Simulation summary

Within r²SCAN, orthorhombic YRh4Ge2 (Pnma) is found to have a highest zone-centre vibrational wavenumber excluding the longitudinal-optical (LO) shift of 280 cm-1, a minimum optical vibrational frequency of 53 cm-1 and a frequency of Y vibrating in phase with its periodic images of 150.5 cm-1.

rhombohedral RbDyO2 (R-3m) was studied in r²SCAN, where its highest zone-centre vibrational wavenumber excluding the longitudinal-optical (LO) shift equals 482 cm-1, its position of the strongest Raman peak between 120 and 400 cm⁻¹ equals 363 cm-1, its differential Raman cross-section per unit volume of the most intense peak between 120 and 400 cm⁻¹ equals 58.8 10⁻⁹ per cm and steradian, its fraction of the full spectrum's integrated Raman intensity due to the strongest line from 120 to 400 cm⁻¹ equals 96 % and its Raman efficiency summed over all non-longitudinal modes between 120 and 400 cm⁻¹ equals 58.8 10⁻⁹ per cm and steradian.